Simulation summary

cubic Zr6MoSn (Pm-3) was studied in HSE06, where its lowest ω_opt(Γ) (< 0 if imaginary) equals -47.55 cm-1.
Within r²SCAN and r²SCAN+rVV10, rhombohedral Tl2Pb(SeO4)2 (R-3m) (remark: has imaginary modes) is found to have a high-frequency relative permittivity of 4.01, a refractive index n of 2.00, a double refraction of 0.005, an optical reflectivity at photon energies below Eg of 0.111, an electronic dipole polarizability of 24.8 Å³ per formula unit and a max. polar LO freq. of 901 cm-1.
Within r²SCAN+rVV10, a (110)-oriented tetragonal LiAg4F5 surface (I4) is found to have a surface formation energy of 0.77 J m⁻².
tetragonal TiPdPtGa (I-4m2) was studied in r2SCAN, where its DOS at EF equals 0.31 per eV per atom.
a (11-23)-oriented trigonal Ti2Ni3Zn surface (P-3m1) was studied in r2SCAN, where its surface formation energy equals 2.26 J m⁻².
Within r²SCAN+rVV10, the Fm-3m ThP(100)/Pm-3m NdCd(110) interface is found to have an interfacial work of separation of 1.46 J m⁻², a shortest interfacial contact distance of 2.84 angstrom and a contact potential difference Φ(ThP) − Φ(NdCd) of -0.681 eV.
triclinic Mg2ScMoO6 (P1) was studied in r²SCAN+U, where its avg. Bader vol. (Mg) equals 4.7 Å^3, its avg. Bader vol. (Sc) equals 8.4 Å^3, its avg. Bader vol. (Mo) equals 9.4 Å^3 and its avg. Bader vol. (O) equals 13.6 Å^3.
triclinic ZnIn3AsSe4 (P1) was studied in AMSET without the carriers' screening of phonons (r²SCAN's bands fitted to HSE06's, with spin-orbit coupling), where its relative contribution of polar optical phonons to hole scattering in the pure crystal at 600 K equals 94 %, its p-type power factor anisotropy at 600 K (AMSET, best-axis peak over worst-axis value at the same doping) equals 1.3, its peak thermoelectric power factor (PF) for holes along the most favorable axis calculated with AMSET at 600 K equals 13.3 μW/(cm K²), its p-type conductivity at p = 10¹⁹ cm⁻³ and 600 K (AMSET) equals 23 S/cm and its μp from AMSET at 600 K and 10¹⁹ holes/cm³ equals 14 cm²/Vs.
Within vdW-DF2, WC-type NbN (P = 1.5 GPa) is found to have a DOS near EF (about ±0.2 eV) of 0.111 states/eV per atom and a H − H(P63/mmc) of -206.9 meV/atom.
Within r2SCAN, the V 2p core level of K2BaMnV2O8 (P-3m1) (reference: vanadium, in space group 229) is found to have an initial-state core-level shift of 1.24 eV.
Within r2SCAN, Ti6C5 (P-3m1) is found to have a V/N of 11.0 A^3/atom.
Within HSE06, orthorhombic NaCd2Cl5 (Cmcm) is found to have a computed electronic band gap of 4.11 eV.
VPt3S3Se5 (P3m1) was studied in MS0 (remark: doubtful: it includes the strain energy of another functional's geometry), where its heat of formation equals -0.42 eV per atom.
Within PBEsol, tetragonal LiZn2InSe4 (I-42m) is found to have an electron effective mass m* of 0.14 mₑ.
hexagonal Y3MgAlS7 (P6_3) (at T = 300 K) was studied in r2SCAN, where its upper cut-off frequency enclosing 50% of the integrated spectral thermal conductivity κ(ω) equals 45 cm-1 and its upper cut-off frequency enclosing 90% of the integrated spectral thermal conductivity κ(ω) equals 140 cm-1.
a Fd-3m ZnAl2S4(111)/P6_3/mmc SrIn2P2(0001) heterostructure was studied in r²SCAN+rVV10 with HSE06 band edges, where its VBO (ZnAl2S4 relative to SrIn2P2) equals -1.74 eV and its CBO (ZnAl2S4 relative to SrIn2P2) equals 0.67 eV.
monoclinic Ta2MoS6 (C2/m) was studied in r²SCAN+rVV10, where its real permittivity ε′ at 633 nm equals 13 and its imaginary part of the relative permittivity at 633 nm equals 7.4.
orthorhombic InSe (Pmmn) was studied in r²SCAN+rVV10, where its bare conduction-electron plasma energy Ep equals 2.47 eV, its minimum Drude plasma frequency over polarization directions equals 1.09 eV, its lowest plasmon energy ħω_pl equals 1.07 eV, its onset of interband transitions equals 1.25 eV, its transparency window width above the plasmon energy equals 0.18 eV and its solar-weighted absorptance of an optically thick sample equals 65 %.
tetragonal TaVFe2 (P4/mmm) was studied in r2SCAN, where its Im ε_inter at ħω = 0.5 eV equals 59, its Im ε_inter at ħω = 0.75 eV equals 71, its Im ε_inter at ħω = 1 eV equals 46, its Im ε_inter at ħω = 1.25 eV equals 32, its Im ε_inter at ħω = 1.5 eV equals 26 and its Im ε_inter at ħω = 2 eV equals 20.
Within r²SCAN+U, orthorhombic NiCoFeO4 (Imma) is found to have an rms displacement u_rms of Ni along [100] at T = 298 K of 0.061 angstrom, an rms displacement u_rms of Ni along [010] at T = 298 K of 0.060 angstrom, a root-mean-square displacement of nickel along the c axis at 298 K of 0.061 angstrom, an rms displacement u_rms of Co along [100] at T = 298 K of 0.051 angstrom, an rms displacement u_rms of Co along [010] at T = 298 K of 0.054 angstrom and a root-mean-square displacement of cobalt along the c axis at 298 K of 0.053 angstrom.
Within r2SCAN, orthorhombic ScZrPd2 (Cmcm) is found to have an average partial charge on scandium by Bader partitioning of 1.59 e, an average partial charge on zirconium by Bader partitioning of 1.60 e and an average partial charge on palladium by Bader partitioning of -1.60 e.
Within r2SCAN, orthorhombic SrAuIn2 (Cmcm) is found to have a C44 of 26.6 GPa, a C55 of 48.9 GPa and a C66 of 22.9 GPa.
Within r²SCAN with HSE06 band edges, La on Hg's site in HgCdO2 (C2/m) (in equilibrium with the phases into which the crystal would decompose) (remark: further charges may be stable; The perfect crystal gains by a distortion that a defect or a carrier set off in the larger supercell, so it is probably unstable at 0 K, and these numbers are for the undistorted form) is found to have a formation energy E_f of the defect with charge 0 for a Fermi level at the top of the valence band of 3.24 eV.
6H-Ba3Fe2WO9 was studied in r²SCAN+U, where its heat of formation equals -2.56 eV per atom.